formula	symmetry	functional	result
NaKRb<sub>2</sub>Br<sub>4</sub>	P2/m	r2SCAN+rVV10 shifted to the HSE06 gap	long-wavelength index of refraction 1.63; optical dielectric constant 2.65; real part of the complex refractive index at 589 nm 1.65; long-wavelength birefringence 0.003; birefringence at 589 nm 0.003; reciprocal dispersive power 37
NpSr<sub>2</sub>Rb<sub>3</sub>S<sub>6</sub>	C2/m	r2SCAN+rVV10 shifted to the HSE06 gap	long-wavelength index of refraction 2.10; optical dielectric constant 4.42; real part of the complex refractive index at 589 nm 2.26; long-wavelength birefringence 0.077; birefringence at 589 nm 0.137; direct absorption onset at α = 1 μm⁻¹ 2.59 eV